Calculated properties

With DFT (r2SCAN), we obtain for Pd4Au2Zn3 [C2/m] an Im ε_inter at ħω = 0.5 eV of 58, an Im ε_inter at ħω = 0.75 eV of 29, an Im ε_inter at ħω = 1 eV of 20, an Im ε_inter at ħω = 1.25 eV of 15, an Im ε_inter at ħω = 1.5 eV of 14 and an Im ε_inter at ħω = 2 eV of 12.
With r²SCAN+rVV10, we obtain for BaSr2GeO [P4/mmm] an Im ε_inter at ħω = 3 eV of 11 and an Im ε_inter at ħω = 5 eV of 3.8.
With DFT (r2SCAN), we obtain for Al4IrRh [C2/m, #12] an Im ε_inter at ħω = 3 eV of 19 and an Im ε_inter at ħω = 5 eV of 14.
With r²SCAN+rVV10, we obtain for Cl2Te2Th [C2/m, #12] an Im ε_inter at ħω = 0.5 eV of 0.06, an Im ε_inter at ħω = 0.75 eV of 0.09, an Im ε_inter at ħω = 1 eV of 6.6, an Im ε_inter at ħω = 1.25 eV of 15, an Im ε_inter at ħω = 1.5 eV of 6.0 and an Im ε_inter at ħω = 2 eV of 3.2.
Calculations on BeFe2P [Fm-3m, #225] with DFT (r2SCAN) yield an Im ε_inter at ħω = 0.5 eV of 32, an Im ε_inter at ħω = 0.75 eV of 8.7, an Im ε_inter at ħω = 1 eV of 4.4, an Im ε_inter at ħω = 1.25 eV of 4.0, an Im ε_inter at ħω = 1.5 eV of 6.5 and an Im ε_inter at ħω = 2 eV of 17.
Calculations on AgLa2Zn2 [C2/m, #12] with DFT (r2SCAN) yield an Im ε_inter at ħω = 3 eV of 7.1 and an Im ε_inter at ħω = 5 eV of 4.8.
Calculations on Y3MgZn8 [R3m] with DFT (r2SCAN) yield an Im ε_inter at ħω = 0.5 eV of 133, an Im ε_inter at ħω = 0.75 eV of 72, an Im ε_inter at ħω = 1 eV of 46, an Im ε_inter at ħω = 1.25 eV of 36, an Im ε_inter at ħω = 1.5 eV of 30 and an Im ε_inter at ħω = 2 eV of 20.
Calculations on Zr4Bi2AsP [P-3m1] with DFT (r2SCAN) yield an Im ε_inter at ħω = 3 eV of 18 and an Im ε_inter at ħω = 5 eV of 8.8.
With DFT (r2SCAN), we obtain for SrPdCuAs2 [P4/nmm] an Im ε_inter at ħω = 0.5 eV of 72, an Im ε_inter at ħω = 0.75 eV of 41, an Im ε_inter at ħω = 1 eV of 27, an Im ε_inter at ħω = 1.25 eV of 22, an Im ε_inter at ħω = 1.5 eV of 11 and an Im ε_inter at ħω = 2 eV of 4.9.
With DFT (r2SCAN), we obtain for Rh2Se3 [P-31c] an Im ε_inter at ħω = 0.5 eV of 35, an Im ε_inter at ħω = 0.75 eV of 33, an Im ε_inter at ħω = 1 eV of 29, an Im ε_inter at ħω = 1.25 eV of 23, an Im ε_inter at ħω = 1.5 eV of 22 and an Im ε_inter at ħω = 2 eV of 17.
With DFT (r2SCAN), we obtain for SSe2TeY4 [P2/m, #10] an Im ε_inter at ħω = 3 eV of 2.5 and an Im ε_inter at ħω = 5 eV of 7.2.
With DFT (r2SCAN), we obtain for Ba2PtRhSn4 [Amm2, #38] an Im ε_inter at ħω = 3 eV of 12 and an Im ε_inter at ħω = 5 eV of 6.6.
Calculations on LaCu3Zn2 [P6/mmm] with DFT (r2SCAN) yield an Im ε_inter at ħω = 3 eV of 12 and an Im ε_inter at ħω = 5 eV of 7.8.
Calculations on Al3Np [Pm-3m, #221] with DFT (r2SCAN) yield an Im ε_inter at ħω = 0.5 eV of 91, an Im ε_inter at ħω = 0.75 eV of 41, an Im ε_inter at ħω = 1 eV of 25, an Im ε_inter at ħω = 1.25 eV of 24, an Im ε_inter at ħω = 1.5 eV of 22 and an Im ε_inter at ħω = 2 eV of 24.
With DFT (r2SCAN), we obtain for Os3Pu5 [I4/mcm, #140] an Im ε_inter at ħω = 0.5 eV of 109, an Im ε_inter at ħω = 0.75 eV of 73, an Im ε_inter at ħω = 1 eV of 53, an Im ε_inter at ħω = 1.25 eV of 43, an Im ε_inter at ħω = 1.5 eV of 36 and an Im ε_inter at ħω = 2 eV of 28.
With DFT (r2SCAN), we obtain for Ge2MnVY [I-4m2, #119] an Im ε_inter at ħω = 0.5 eV of 34, an Im ε_inter at ħω = 0.75 eV of 19, an Im ε_inter at ħω = 1 eV of 18, an Im ε_inter at ħω = 1.25 eV of 19, an Im ε_inter at ħω = 1.5 eV of 17 and an Im ε_inter at ħω = 2 eV of 19.